At the AM05 level, Pb₂HfZrO₆ in R3m, rhombohedral shows a volume of the conventional unit cell (hexagonal axes) of 431.1 Å³, a number of atoms in the cell of 30 and a volume per atom of 14.37 Å³.
According to r2SCAN+rVV10, Mg₂Sc₂Te₅ in R3m, rhombohedral has a cell volume V (hexagonal axes) of 6497 Å³, a number of formula units Z of 24 and a volume per atom of 30.08 Å³.